DFT results

1. Na$_8$TiAs$_4$ [Fd$\bar{3}$m, cubic]: r²SCAN ω$_{max}$ 319 cm-1, highest long-wavelength LO phonon frequency ω$_{LO}$ 319 cm-1, first moment of the normalized phonon density of states 151 cm-1, T$_D$ derived from the average phonon frequency 289 K, largest phonon band gap 69 cm-1, zero-point vibrational energy 28.0 meV/atom
2. YAsP4 [P21/m]: r²SCAN ω$_{max}$ 495 cm-1, first moment of the normalized phonon density of states 254 cm-1, T$_D$ derived from the average phonon frequency 488 K, largest phonon band gap 55 cm-1, zero-point vibrational energy 47.3 meV/atom, heat capacity per unit mass at constant volume and 298 K 0.449 kJ/(kg K)
3. schafarzikite-type NiSb$_2$O$_4$: r2SCAN+U ω$_{max}$ 740 cm-1, first moment of the normalized phonon density of states 321 cm-1, T$_D$ derived from the average phonon frequency 616 K, largest phonon band gap 42 cm-1, zero-point vibrational energy 59.7 meV/atom, heat capacity per unit mass at constant volume and 298 K 0.379 kJ/(kg K)
4. SrCaTi2Ge2O10 [P21]: r²SCAN ω$_{max}$ 888 cm-1, highest long-wavelength LO phonon frequency ω$_{LO}$ 885 cm-1, first moment of the normalized phonon density of states 377 cm-1, T$_D$ derived from the average phonon frequency 723 K, largest phonon band gap 44 cm-1, zero-point vibrational energy 70.1 meV/atom